r²SCAN+U gives lithium iron(III) pyrophosphate (space group P21) (at T = 600 K) a median mean free path of heat-carrying phonons of 19 nm, a κ-weighted median phonon speed of 3.4 km/s and a median lifetime of the phonons responsible for heat conduction of 4.8 ps.
r2SCAN predicts that BaNi3Au2 (space group P6/mmm) has a real part of the dielectric function at 633 nm of -0.92 and an ε2 at 633 nm of 19.
HSE06+D3(BJ) predicts that PNF2 (space group Cmc21) has a computed largest energy gap near the Fermi level of 7.616 eV and a computed energy gap between occupied and unoccupied states of 7.616 eV.
r²SCAN+U shifted to the HSE06 gap predicts that Rb3NiPu2O9 (space group P-3m1) has a computed onset–gap separation (E_onset − E_gap) of 0.03 eV, an optical absorption edge at 10 μm⁻¹ (direct transitions only) of 0.57 eV, an α_direct at λ = 589 nm of 9.2 per μm and an ideal solar conversion efficiency of a 0.5 micron thick PV cell without phonon-assisted absorption of 13.0 %.